[r²SCAN+rVV10 with HSE06 band edges] ThO2(110) (fluorite type) covered by Pt(111): electron barrier = 3.85 eV
[r²SCAN with HSE06 band edges] Ti2Ga/AlSb(001) stack (remark: this method failed its lab check): electron barrier = 1.00 eV, hole barrier = 0.57 eV
[r²SCAN+rVV10 with HSE06 band edges] RuAl(110) deposited on TiO2(101) (I4_1/amd) (remark: this method failed a lab check: a barrier's change between two metals on one substrate): electron barrier = 0.235 eV, hole barrier = 3.36 eV
[r²SCAN+rVV10 with HSE06 band edges] Mo(110) deposited on AgAlTe2(110) (remark: this method failed a lab check: a barrier's change between two metals on one substrate): electron barrier = 0.78 eV, hole barrier = 1.19 eV
[r²SCAN+rVV10 with HSE06 band edges] Co2B(110) deposited on InN(0001)A (remark: this method failed a lab check: a barrier's change between two metals on one substrate): electron barrier = -0.29 eV, hole barrier = 0.97 eV
[r²SCAN with HSE06 band edges] Au3Cu/diamond(100) stack (remark: this method failed its lab check): electron barrier = 4.41 eV, hole barrier = 0.88 eV
[r²SCAN with hybrid band edges] amorphous Si0.5Y0.5O1.5N0.17 on GaN (remark: a learned potential made the glass; this method failed a lab check: barrier for electrons): electron barrier = 2.717 eV
[r²SCAN with hybrid band edges] GaN channel with an a-Be2Ta2O7 dielectric (remark: a learned potential made the glass; this method failed a lab check: barrier for electrons): electron barrier = 1.56 eV
[r²SCAN+rVV10 with HSE06 band edges] ScPO4(100) (zircon type) covered by W(110): electron barrier = 2.07 eV
[r²SCAN with HSE06 band edges] ErPt2/ZnO(10-10) stack (remark: this method failed its lab check; 4f levels left out): electron barrier = -0.24 eV, hole barrier = 2.74 eV
[r²SCAN+rVV10 with HSE06 band edges] TeO2(100) (paratellurite type) covered by Ag(001): electron barrier = 1.37 eV
[r²SCAN+rVV10 with HSE06 band edges] Ru(0001) on C(001) (diamond structure): electron barrier = 4.50 eV
[r²SCAN with HSE06 band edges] Sr/ZnSe(001) stack (remark: this method failed a lab check: a barrier's change between two contacts on one III–V crystal; this method failed a lab check: a barrier's change between two nitrides or other such compounds on Si or Ge): electron barrier = 0.15 eV, hole barrier = 2.14 eV
[r²SCAN with hybrid band edges] 4H-SiC channel with an a-P0.6Ti0.4O2.3 dielectric (remark: a learned potential made the glass; this method failed a lab check: barrier for electrons): electron barrier = 1.046 eV
[r²SCAN with HSE06 band edges] Rh2Si on 6H-SiC(0001) (remark: this method failed its lab check): electron barrier = 1.14 eV, hole barrier = 1.77 eV
[r²SCAN+rVV10 with HSE06 band edges] Fm-3m Pd(100) on I41/amd HfSiO4(110) (remark: this method failed a lab check: a barrier's change between two metals on one substrate): electron barrier = 3.01 eV, hole barrier = 4.28 eV
[r²SCAN+rVV10 with HSE06 band edges] CoGe(100) deposited on CuBSe2(110) (remark: this method failed a lab check: a barrier's change between two metals on one substrate): electron barrier = 1.23 eV, hole barrier = 1.11 eV
[r²SCAN+rVV10 with HSE06 band edges] MnGa(001) deposited on CoAl2O4(100) (remark: this method failed a lab check: a barrier's change between two metals on one substrate): electron barrier = 3.35 eV, hole barrier = 1.74 eV
[r²SCAN+rVV10 with HSE06 band edges] TiSi(110) deposited on TiO2(101) (I4_1/amd) (remark: this method failed a lab check: a barrier's change between two metals on one substrate): electron barrier = 0.195 eV, hole barrier = 3.40 eV
[r²SCAN+rVV10 with HSE06 band edges] AuSn(10-10) deposited on CaS(100) (remark: this method failed a lab check: a barrier's change between two metals on one substrate): electron barrier = 1.35 eV, hole barrier = 2.04 eV
[r²SCAN+rVV10 with HSE06 band edges] Ni3P(100) deposited on MnO2(100) (remark: this method failed a lab check: a barrier's change between two metals on one substrate): electron barrier = 0.45 eV, hole barrier = 1.33 eV
[r²SCAN+rVV10 with HSE06 band edges] P42/mnm TaO2(100) on F-43m ZnS(111)A, fit 2 (remark: this method failed a lab check: a barrier's change between two metals on one substrate): electron barrier = 0.940 eV, hole barrier = 2.46 eV
[r²SCAN+rVV10 with HSE06 band edges] tetragonal YSi2(001) deposited on TmOI(001) (remark: this method failed a lab check: a barrier's change between two metals on one substrate; 4f levels left out): electron barrier = 1.59 eV, hole barrier = 2.42 eV
[r²SCAN+rVV10 with HSE06 band edges] Pm-3m ScAl3(110) on P42/mnm GeO2(110), fit 2 (remark: this method failed a lab check: a barrier's change between two metals on one substrate): electron barrier = 0.268 eV, hole barrier = 3.48 eV